- Tl₄Mg₃MnF₁₂ (Im3̄m): r2SCAN+U mean Bader charge (Tl) 0.87 e, mean Bader charge (Mg) 1.80 e, mean Bader charge (Mn) 1.65 e, mean Bader charge (F) -0.88 e
- CsBe₂PuF₈ (R32): r2SCAN meta-GGA nearest neighbours (Be–F) 1.48 Å, nearest neighbours (Pu–F) 2.30 Å, nearest neighbours (Cs–F) 3.07 Å